Computed values

[r2SCAN] InRe₅ [Cmmm]: bulk modulus = 293 GPa